According to DFT-r2SCAN, CaAu3Ge (space group I4mm) has a free-carrier plasma energy without interband screening of 5.70 eV, a lowest bulk plasmon energy of 10.58 eV, a Q_LSP (−ε′/ε″) at 633 nm of 0.38, an absorptance averaged over the solar spectrum in the opaque limit of 36 %, a daylight transmittance of a 10 nm film of 27 % and a width of the hyperbolic region of 0.00 eV.

According to DFT-r2SCAN, Zr4RhZn3 (space group P4/mmm) has a free-carrier plasma energy without interband screening of 3.10 eV, a smallest principal value of unscreened ħω_p of 2.45 eV, a lowest bulk plasmon energy of 15.11 eV, a Q_LSP (−ε′/ε″) at 633 nm of 0.06, an absorptance averaged over the solar spectrum in the opaque limit of 43 % and a daylight transmittance of a 10 nm film of 22 %.

At the DFT-r2SCAN level, BaPd3As (space group P4/nmm) shows a free-carrier plasma energy without interband screening of 2.90 eV, a lowest bulk plasmon energy of 11.93 eV, an absorptance averaged over the solar spectrum in the opaque limit of 53 %, a daylight transmittance of a 10 nm film of 32 %, a width of the hyperbolic region of 0.00 eV and an average imaginary part of the interband relative permittivity (800–2500 nm) of 19.

According to DFT-r2SCAN, Pa3Ru2RhGa3 (space group P-62m) has a free-carrier plasma energy without interband screening of 2.28 eV, a smallest principal value of unscreened ħω_p of 1.99 eV, a lowest bulk plasmon energy of 15.99 eV, an absorptance averaged over the solar spectrum in the opaque limit of 44 %, a daylight transmittance of a 10 nm film of 19 % and a width of the hyperbolic region of 0.00 eV.

According to DFT-r2SCAN, La2Pd3PtGa4 (space group P-4m2) has a free-carrier plasma energy without interband screening of 4.35 eV, a smallest principal value of unscreened ħω_p of 2.93 eV, a lowest bulk plasmon energy of 12.57 eV, a Q_LSP (−ε′/ε″) at 633 nm of 0.49, an absorptance averaged over the solar spectrum in the opaque limit of 35 % and a daylight transmittance of a 10 nm film of 35 %.

According to DFT-r2SCAN, Pd4CuZn5 (space group P4/mmm) has a free-carrier plasma energy without interband screening of 6.96 eV, a smallest principal value of unscreened ħω_p of 6.59 eV, a lowest bulk plasmon energy of 11.80 eV, a Q_LSP (−ε′/ε″) at 633 nm of 1.2, an absorptance averaged over the solar spectrum in the opaque limit of 28 % and a daylight transmittance of a 10 nm film of 42 %.

At the DFT-r2SCAN level, SrRhAgP (space group P4/nmm) shows a free-carrier plasma energy without interband screening of 4.12 eV, a smallest principal value of unscreened ħω_p of 2.25 eV, a lowest bulk plasmon energy of 11.87 eV, a Q_LSP (−ε′/ε″) at 633 nm of 0.55, an absorptance averaged over the solar spectrum in the opaque limit of 44 % and a daylight transmittance of a 10 nm film of 45 %.

According to DFT-r2SCAN, ZrCuAg (space group P-6m2) has a free-carrier plasma energy without interband screening of 4.99 eV, a smallest principal value of unscreened ħω_p of 4.60 eV, a lowest bulk plasmon energy of 12.28 eV, a Q_LSP (−ε′/ε″) at 633 nm of 0.38, an absorptance averaged over the solar spectrum in the opaque limit of 37 % and a daylight transmittance of a 10 nm film of 18 %.

At the DFT-r2SCAN level, VMn5Si2 (space group R-3m) shows a free-carrier plasma energy without interband screening of 2.50 eV, a smallest principal value of unscreened ħω_p of 2.38 eV, a lowest bulk plasmon energy of 22.07 eV, an absorptance averaged over the solar spectrum in the opaque limit of 47 %, a daylight transmittance of a 10 nm film of 15 % and a width of the hyperbolic region of 0.00 eV.

At the DFT-r2SCAN level, Ca2Rh5SiB2 (space group P4/mbm) shows a free-carrier plasma energy without interband screening of 3.22 eV, a smallest principal value of unscreened ħω_p of 2.82 eV, a lowest bulk plasmon energy of 14.14 eV, an absorptance averaged over the solar spectrum in the opaque limit of 50 %, a daylight transmittance of a 10 nm film of 31 % and a width of the hyperbolic region of 0.00 eV.

According to DFT-r2SCAN, La2Rh4ZnGe3 (space group P-4m2) has a free-carrier plasma energy without interband screening of 3.67 eV, a smallest principal value of unscreened ħω_p of 2.51 eV, a lowest bulk plasmon energy of 14.23 eV, an absorptance averaged over the solar spectrum in the opaque limit of 43 %, a daylight transmittance of a 10 nm film of 28 % and a width of the hyperbolic region of 0.00 eV.

According to r²SCAN+rVV10, CdPaI2F6 (space group Cmmm) has a free-carrier plasma energy without interband screening of 3.14 eV, a smallest principal value of unscreened ħω_p of 0.00 eV, a lowest bulk plasmon energy of 3.15 eV, an interband threshold energy E_ib of 6.02 eV, an above-plasmon transparency window width of 2.87 eV and an absorptance averaged over the solar spectrum in the opaque limit of 65 %.

At the DFT-r2SCAN level, Ca4PdAg3 (space group Pmm2) shows a free-carrier plasma energy without interband screening of 4.34 eV, a smallest principal value of unscreened ħω_p of 3.59 eV, a lowest bulk plasmon energy of 8.49 eV, a Q_LSP (−ε′/ε″) at 633 nm of 0.95, an absorptance averaged over the solar spectrum in the opaque limit of 33 % and a daylight transmittance of a 10 nm film of 42 %.

According to DFT-r2SCAN, V4W2Al3 (space group P-1) has a free-carrier plasma energy without interband screening of 3.09 eV, a smallest principal value of unscreened ħω_p of 2.72 eV, a lowest bulk plasmon energy of 20.07 eV, an absorptance averaged over the solar spectrum in the opaque limit of 42 %, a daylight transmittance of a 10 nm film of 19 % and a width of the hyperbolic region of 0.00 eV.

At the DFT-r2SCAN level, Co4Pd3 (space group I4/mmm) shows a free-carrier plasma energy without interband screening of 6.47 eV, a smallest principal value of unscreened ħω_p of 5.58 eV, a Q_LSP (−ε′/ε″) at 633 nm of 0.97, an absorptance averaged over the solar spectrum in the opaque limit of 26 %, a daylight transmittance of a 10 nm film of 22 % and a width of the hyperbolic region of 0.00 eV.

According to DFT-r2SCAN, Ti6ZnIn (space group P4/mmm) has a free-carrier plasma energy without interband screening of 2.49 eV, a smallest principal value of unscreened ħω_p of 2.42 eV, a lowest bulk plasmon energy of 15.16 eV, a Q_LSP (−ε′/ε″) at 633 nm of 0.15, an absorptance averaged over the solar spectrum in the opaque limit of 40 % and a daylight transmittance of a 10 nm film of 25 %.

According to DFT-r2SCAN, HfNb4Mo5 (space group P4/mmm) has a free-carrier plasma energy without interband screening of 6.96 eV, a smallest principal value of unscreened ħω_p of 6.09 eV, a lowest bulk plasmon energy of 10.90 eV, a Q_LSP (−ε′/ε″) at 633 nm of 0.23, an absorptance averaged over the solar spectrum in the opaque limit of 32 % and a daylight transmittance of a 10 nm film of 22 %.

At the DFT-r2SCAN level, YZrGa (space group I4/mmm) shows a free-carrier plasma energy without interband screening of 3.10 eV, a smallest principal value of unscreened ħω_p of 2.39 eV, a lowest bulk plasmon energy of 14.15 eV, a Q_LSP (−ε′/ε″) at 633 nm of 0.47, an absorptance averaged over the solar spectrum in the opaque limit of 43 % and a daylight transmittance of a 10 nm film of 42 %.

At the DFT-r2SCAN level, Pt6AgB3 (space group Cm) shows a free-carrier plasma energy without interband screening of 3.85 eV, a smallest principal value of unscreened ħω_p of 3.00 eV, a Q_LSP (−ε′/ε″) at 633 nm of 0.16, an absorptance averaged over the solar spectrum in the opaque limit of 38 %, a daylight transmittance of a 10 nm film of 23 % and a width of the hyperbolic region of 0.00 eV.

According to DFT-r2SCAN, Ba3Zn4Al4 (space group I-43m) has a free-carrier plasma energy without interband screening of 3.71 eV, a lowest bulk plasmon energy of 10.62 eV, an absorptance averaged over the solar spectrum in the opaque limit of 40 %, a daylight transmittance of a 10 nm film of 24 % and an average imaginary part of the interband relative permittivity (800–2500 nm) of 38.

At the DFT-r2SCAN level, Zr4GaSn (space group P4/mcc) shows a free-carrier plasma energy without interband screening of 3.59 eV, a smallest principal value of unscreened ħω_p of 3.04 eV, a lowest bulk plasmon energy of 15.85 eV, an absorptance averaged over the solar spectrum in the opaque limit of 46 %, a daylight transmittance of a 10 nm film of 26 % and a width of the hyperbolic region of 0.00 eV.

According to DFT-r2SCAN, Mg2Pd3Au4 (space group C2/m) has a free-carrier plasma energy without interband screening of 5.82 eV, a smallest principal value of unscreened ħω_p of 5.40 eV, a Q_LSP (−ε′/ε″) at 633 nm of 0.51, an absorptance averaged over the solar spectrum in the opaque limit of 32 %, a daylight transmittance of a 10 nm film of 32 % and a width of the hyperbolic region of 0.00 eV.

According to DFT-r2SCAN, LaRhZn3 (space group P21/m) has a free-carrier plasma energy without interband screening of 3.86 eV, a smallest principal value of unscreened ħω_p of 3.08 eV, a lowest bulk plasmon energy of 13.21 eV, a Q_LSP (−ε′/ε″) at 633 nm of 0.05, an absorptance averaged over the solar spectrum in the opaque limit of 41 % and a daylight transmittance of a 10 nm film of 22 %.

According to DFT-r2SCAN, ZrZnGa (space group P6_3/mmc) has a free-carrier plasma energy without interband screening of 3.99 eV, a smallest principal value of unscreened ħω_p of 2.99 eV, a lowest bulk plasmon energy of 15.87 eV, an absorptance averaged over the solar spectrum in the opaque limit of 49 %, a daylight transmittance of a 10 nm film of 26 % and a width of the hyperbolic region of 0.00 eV.

According to DFT-r2SCAN, La2Pd2GeSb (space group P-6m2) has a free-carrier plasma energy without interband screening of 3.08 eV, a smallest principal value of unscreened ħω_p of 1.25 eV, a lowest bulk plasmon energy of 12.69 eV, a Q_LSP (−ε′/ε″) at 633 nm of 0.10, an absorptance averaged over the solar spectrum in the opaque limit of 50 % and a daylight transmittance of a 10 nm film of 46 %.

According to DFT-r2SCAN, SrSc4Cu5 (space group P4/mmm) has a free-carrier plasma energy without interband screening of 4.33 eV, a smallest principal value of unscreened ħω_p of 2.71 eV, a lowest bulk plasmon energy of 12.27 eV, a Q_LSP (−ε′/ε″) at 633 nm of 0.33, an absorptance averaged over the solar spectrum in the opaque limit of 40 % and a daylight transmittance of a 10 nm film of 50 %.

At the DFT-r2SCAN level, Y4Rh3Ir (space group P4/mmm) shows a free-carrier plasma energy without interband screening of 4.16 eV, a Q_LSP (−ε′/ε″) at 633 nm of 0.68, an absorptance averaged over the solar spectrum in the opaque limit of 39 %, a daylight transmittance of a 10 nm film of 47 % and an average imaginary part of the interband relative permittivity (800–2500 nm) of 39.

At the DFT-r2SCAN level, hexagonal La2Ni7 shows a free-carrier plasma energy without interband screening of 2.27 eV, a smallest principal value of unscreened ħω_p of 1.67 eV, a lowest bulk plasmon energy of 11.13 eV, a Q_LSP (−ε′/ε″) at 633 nm of 0.10, an absorptance averaged over the solar spectrum in the opaque limit of 39 % and a daylight transmittance of a 10 nm film of 20 %.

At the DFT-r2SCAN level, Pd6CuAg2 (space group Fmmm) shows a free-carrier plasma energy without interband screening of 5.89 eV, a smallest principal value of unscreened ħω_p of 5.37 eV, a lowest bulk plasmon energy of 7.19 eV, a Q_LSP (−ε′/ε″) at 633 nm of 0.65, an absorptance averaged over the solar spectrum in the opaque limit of 31 % and a daylight transmittance of a 10 nm film of 27 %.

According to DFT-r2SCAN, lanthanum sesquicarbide (space group I-43d) has a free-carrier plasma energy without interband screening of 1.40 eV, a lowest bulk plasmon energy of 12.84 eV, a Q_LSP (−ε′/ε″) at 633 nm of 0.43, an absorptance averaged over the solar spectrum in the opaque limit of 47 %, a daylight transmittance of a 10 nm film of 52 % and an average imaginary part of the interband relative permittivity (800–2500 nm) of 38.

At the DFT-r2SCAN level, TiW2B2 (space group P4/mbm) shows a free-carrier plasma energy without interband screening of 3.59 eV, a smallest principal value of unscreened ħω_p of 3.39 eV, an absorptance averaged over the solar spectrum in the opaque limit of 42 %, a daylight transmittance of a 10 nm film of 17 %, a width of the hyperbolic region of 0.00 eV and an average imaginary part of the interband relative permittivity (800–2500 nm) of 44.

According to DFT-r2SCAN, CaLa5Ag6 (space group Cmmm) has a free-carrier plasma energy without interband screening of 3.71 eV, a smallest principal value of unscreened ħω_p of 3.32 eV, a lowest bulk plasmon energy of 10.50 eV, a Q_LSP (−ε′/ε″) at 633 nm of 0.20, an absorptance averaged over the solar spectrum in the opaque limit of 40 % and a daylight transmittance of a 10 nm film of 37 %.